DFT results

- tetragonal CaZnGa6 in P4/mmm: DFT-r2SCAN unit-cell volume (8 atoms) 153.2 Å³
- CsInTe2 in I4/mcm: r²SCAN+rVV10 volume of the unit cell (16 atoms) 621.4 Å³
- monoclinic GeSbTe3 in P21/m: r²SCAN+rVV10 volume of the conventional unit cell (10 atoms) 302.8 Å³
- orthorhombic AgPtGaO4 in Imma: DFT-r2SCAN volume of the conventional unit cell (28 atoms) 338.5 Å³, volume per atom 12.09 Å³
- monoclinic TlEuMnS3 in P21/m: DFT-r2SCAN volume of the conventional unit cell 286.7 Å³, number of atoms in the cell 12
- HfZrGeTiO8 in I-4: DFT-PBEsol unit cell volume (24 atoms) 250.8 Å³
- rhombohedral Ir6SnPb5 in R32: PET-OMAD-S (machine-learned potential) volume of the unit cell (hexagonal axes) 737.4 Å³, number of atoms in the cell 36, volume per atom 20.48 Å³
- chalcopyrite CuInSe2 in I-42d: PBEsol+U conventional cell volume 388.6 Å³, number of atoms in the cell 16
- orthorhombic HfTa5Mo6 in Immm: DFT-r2SCAN unit cell volume (24 atoms) 404.4 Å³, volume per atom 16.85 Å³
- SrRu2Ge2 in I4/mmm: rev-vdW-DF2 volume of the unit cell (10 atoms) 195.4 Å³
- tetragonal AuAg4 in I4/m: DFT (LDA) unit cell volume (Z = 2) 161.1 Å³
- tetragonal URhIn5 in P4/mmm: DFT-r2SCAN volume of the conventional unit cell (Z = 1) 161.8 Å³
- orthorhombic Rb2CrO4 in Pnma: DFT-r2SCAN unit cell volume (28 atoms) 518.3 Å³, volume per atom 18.51 Å³
- NaTl-type LiAl: DFT-r2SCAN unit cell volume 255.2 Å³, number of formula units Z 8
- monoclinic WRu3Ga2 in C2/m: DFT-r2SCAN cell volume 502.9 Å³, number of formula units Z 6
- cubic TmNi4Au in F-43m: DFT-r2SCAN volume of the unit cell 323.3 Å³, number of atoms in the cell 24
- K3RbCr2O8 in P-3m1: PET-OMat-S+D3(BJ) (machine-learned potential) unit cell volume 263.8 Å³, number of formula units Z 1
- ZnInGeN3 in P21: DFT-r2SCAN unit cell volume (Z = 6) 456.1 Å³, volume per atom 12.67 Å³
- CsCl-type IrGa in Pm-3m: SevenNet-0 (machine-learned potential) cell volume 28.79 Å³, number of atoms in the cell 2, volume per atom 14.40 Å³
- orthorhombic Li5NBr2 in Immm: PBEsol+D3(BJ) unit cell volume 260.9 Å³, number of formula units Z 2
- hexagonal MoAlB4 in P6/mmm: DFT-PBEsol conventional cell volume 51.20 Å³, number of atoms in the cell 6, volume per atom 8.533 Å³
- rhombohedral ordered AlAs0.5Sb0.5 in R3m: SevenNet-l3i5 (machine-learned potential) unit cell volume (hexagonal axes, 24 atoms) 646.5 Å³
- monoclinic ordered Sn0.5Si0.5Se2 in P2: PBE+D3(BJ) cell volume V (18 atoms) 496.3 Å³
- orthorhombic ordered Ta0.25Nb0.75O2 in Pmmm: DFT-PBE volume of the conventional unit cell (12 atoms) 143.8 Å³, volume per atom 11.98 Å³